formula  space group  system  theory  remark  result
NiCoPd2Ge2  P-4m2  -  MS-PBEl  doubtful: it includes the strain energy of another functional's geometry  energy of mixing from PdNiGe and PdCoGe in the P4/nmm structure -2.961 meV/atom
Ag2NaPS4  I-42m  neutral Vac_Ag center, 32-atom cell, from the pure elements  HSE06  doubtful: it includes the strain energy of another functional's geometry  defect formation energy 1.30 eV